Simulation summary

We ran HSE on Na2AuF8 [C2/m] and found that its magnitude of the largest F magnetic moment within atomic spheres is 0.48 μ_B. We ran r²SCAN on monoclinic neodymium magnesium germanide (Nd4Mg7Ge6) [C2/m, no. 12] and found that its bare plasma frequency ωpl is 2.20 eV, its Fermi velocity vF (rms) is 3.16 ×10⁵ m/s, its ρλ is 35.5 ×10⁻¹⁶ Ω m², its ωp,min is 1.69 eV, its maximum plasma energy ħω_p is 2.64 eV and its ρ0λ along the best axis is 25.4 ×10⁻¹⁶ Ω m². When tetragonal Ag6Se2S [P42/mnm, no. 136] is calculated with r²SCAN, the electron DOS effective mass is 0.21 mₑ, the conduction band effective density of states Nc at 300 K is 2.4e+18 per cm³, the splitting between the lowest and second-lowest conduction bands is 0.53 eV, the hole mass is 0.52 mₑ, the hole DOS effective mass is 1.4 mₑ and the Nv at 300 K is 4.1e+19 per cm³. When orthorhombic WSeF2 [Pccn, no. 56] is calculated with r2SCAN+U+rVV10, the theoretical minimum direct band gap is 1.51 eV.